DFT results

| Compound | Space group | Functional | Result |
|---|---|---|---|
| Br1 Cl1 Cs1 Li1 | Cmcm | r2SCAN+rVV10 | volume of the unit cell 493.8 Å³; number of formula units Z 4 |
| Fe3Co2Si3 | I-42d | r2SCAN meta-GGA | cell volume V (32 atoms) 337.0 Å³; volume per atom 10.53 Å³ |
| Co3 Mo2 Ti3 V3 W1 | Imm2 | GGA-PBEsol | conventional cell volume (Z = 2) 318.3 Å³ |
| Al3 Ni1 Ta2 | P6$_3$/mmc | r2SCAN meta-GGA | unit cell volume 174.9 Å³; number of formula units Z 2 |
| Al3 Au2 | P$\bar{3}$m1 | r2SCAN+D3(BJ)+SOC | volume of the conventional unit cell (Z = 1) 86.30 Å³ |
| Ge2 Si2 V1 W1 | P4/mmm | GGA-PBEsol | cell volume V 82.49 Å³; number of formula units Z 1 |
| Ba1 Ge1 Zn1 | P6$_3$/mmc | r2SCAN meta-GGA | unit cell volume (6 atoms) 165.6 Å³ |
| Li1 Nb2 O5 | Cmcm | HSE06 hybrid DFT | unit-cell volume 398.7 Å³; number of atoms in the cell 32 |
| Ca4P6N12Te | I-43m | r2SCAN meta-GGA | unit cell volume 673.9 Å³; number of formula units Z 2 |
| Au2 Ge1 S4 Zn1 | I$\bar{4}$ | r2SCAN meta-GGA | conventional cell volume 376.0 Å³; number of atoms in the cell 16; volume per atom 23.50 Å³ |
| Ge7 Y3 | Cmmm | GGA-PBEsol | unit-cell volume 397.8 Å³; number of atoms in the cell 20 |
| Ir5 Ta1 | C2/m | r2SCAN meta-GGA | volume of the unit cell (Z = 2) 176.2 Å³ |